TiOI2 (space group #36)
functional: r2SCAN
conventional cell volume (16 atoms): 726.1 Å³

C7H7IO (space group Pca21)
functional: r²SCAN+rVV10
conventional cell volume: 723.8 Å³
number of atoms in the cell: 64
volume per atom: 11.31 Å³

Sr7MnTaW7O32 (space group P1)
functional: r²SCAN+U+rVV10
conventional cell volume: 668.6 Å³
number of formula units Z: 1

spinel MgCo2O4
functional: r2SCAN
conventional cell volume: 527.5 Å³
number of formula units Z: 8

lutetium tin oxide (Lu2Sn2O7) (space group #227)
functional: r2SCAN
conventional cell volume (Z = 8): 1093 Å³

W-Rh-Co compound W2Rh3Co3 (space group #38)
functional: SevenNet-l3i5 (machine-learned potential)
conventional cell volume (16 atoms): 215.2 Å³

ordered In4.5Ga0.5Sn (space group #47)
functional: r2SCAN
conventional cell volume (12 atoms): 310.4 Å³

tantalum vanadium oxide (TaVO5) (space group #85)
functional: r2SCAN
conventional cell volume (14 atoms): 181.7 Å³

scandium gallium oxide (ScGaO3) (space group #148)
functional: r²SCAN+rVV10
conventional cell volume (hexagonal axes): 316.9 Å³
number of formula units Z: 6

Mg-Ag-Zn compound MgAgZn2 (space group #225)
functional: PBEsol
conventional cell volume: 251.6 Å³
number of atoms in the cell: 16

La2NiIr3 (space group R-3m)
functional: PBE
conventional cell volume (hexagonal axes): 335.0 Å³
number of formula units Z: 3

Sr2AsBr (space group #166)
functional: TPSS
conventional cell volume (hexagonal axes, 12 atoms): 404.6 Å³

Li2CuFeRh4O9 (space group #160)
functional: r²SCAN+U
conventional cell volume (hexagonal axes, Z = 3): 531.4 Å³
volume per atom: 10.42 Å³

BAs (space group #194)
functional: rev-vdW-DF2
conventional cell volume: 73.70 Å³
number of atoms in the cell: 4

MgSnGe2N4 (space group #8)
functional: LDA
conventional cell volume (Z = 2): 208.5 Å³
volume per atom: 13.03 Å³

SrC6H (space group #160)
functional: r²SCAN+rVV10
conventional cell volume (hexagonal axes, Z = 3): 253.4 Å³